PBEsol run on FrK₂F₃ (P-3m1), Cs_Fr center, 1 out of 9 finished: calculated width of the largest electronic gap close to EF = 5.307 eV, calculated energy separation between the highest filled and lowest empty states = 5.307 eV
r²SCAN run on Lu6O3N2 (C2/m), +1.5% biaxial strain in the (100) plane finished: DOS within ~0.4 eV of EF = 0.337 states/eV per atom, average in-plane stress (tensile positive) = 4.489 GPa